crystal	symmetry	case	functional	remark	result
tetragonal La2CoIr3Si4	P-4m2	-	r²SCAN	-	La 5d projected DOS at the Fermi level (states/eV per La atom) 0.71; La 4f projected DOS at the Fermi level (states/eV per La atom) 0.092; Co 3d projected DOS at the Fermi level (states/eV per Co atom) 0.74; Ir 5d projected DOS at the Fermi level (states/eV per Ir atom) 0.48; Si 3p projected DOS at the Fermi level (states/eV per Si atom) 0.40
triclinic Na2HfSi2O7	P-1	N-for-O substitution, Wyckoff 2i, x = 0.22, y = 0.61, z = 0.83, growth conditions giving the defect its lowest formation energy	r2SCAN with HSE06 band edges	further charges may be stable	formation energy at the VBM for charge state 0 2.19 eV; formation energy at the VBM for charge state -1 4.56 eV
rhombohedral perovskite mercury titanate	R-3c	n-type conduction	r2SCAN with spin–orbit coupling	-	Seebeck coefficient S at T = 600 K and doping concentration 1e+18 cm⁻³ -502 uV/K; Seebeck coefficient S at T = 600 K and doping concentration 1e+19 cm⁻³ -306 uV/K; Seebeck coefficient S at T = 600 K and doping concentration 1e+20 cm⁻³ -135 uV/K; Seebeck coefficient S at T = 600 K and doping concentration 1e+21 cm⁻³ -96 uV/K
orthorhombic PrAsO	Imm2	-	r²SCAN	-	shear modulus 35 GPa; E 92 GPa
triclinic Ta2Nb4As3P3	P1	Hf-for-Nb substitution (site 3 of 4), 1 of 16 replaced	PBEsol	doubtful: it relaxed to a cell whose proportions differ from the given one's by over 8%	density of states within about 0.4 eV of the Fermi energy 0.308 states/eV per atom
a-SiO1.381N0.413	-	-	r2SCAN+rVV10	a learned potential made the glass; the cells have voids	300 K min. thermal conductivity (Cahill-Pohl) 1.2 W/(m·K); Cahill-Pohl lower limit to the thermal conductivity at high T 1.5 W/(m·K); longitudinal sound velocity 7.16 km s⁻¹; shear-wave velocity V_S 4.16 km s⁻¹
Sc6O5	C2/m	-	r²SCAN	-	worst-axis resistivity scaling figure of merit ρ_0 × λ 20.6 ×10⁻¹⁶ Ω m²
orthorhombic MgTi5Ir6	Immm	-	r²SCAN	-	3d-projected electron count per Ti site in the occupied bands 2.8; mean energy of the filled titanium 3d states measured from the Fermi level -3.16 eV; 5d-projected electron count per Ir site in the occupied bands 8.0; mean energy of the filled iridium 5d states measured from the Fermi level -3.67 eV
amorphous Ti53Ta30Al17 oxide	-	-	r2SCAN+rVV10	a learned potential made the glass	300 K min. thermal conductivity (Cahill-Pohl) 1.0 W/(m·K); Cahill-Pohl lower limit to the thermal conductivity at high T 1.2 W/(m·K); longitudinal sound velocity 5.29 km s⁻¹; shear-wave velocity V_S 2.86 km s⁻¹
orthorhombic CsCdPdF6	Imma	-	r²SCAN	-	b-axis hole effective mass 0.21 m0; hole effective mass along the c axis 5.8 m0; m*_h,a 13 m0
orthorhombic MgBeSnPbP4	Ama2	-	r²SCAN	-	relative energy E_rel (reference: I-4 ordering) 28.82 meV atom⁻¹
tetragonal SrIrSn3	I4mm	-	r²SCAN	-	bulk modulus B 76 GPa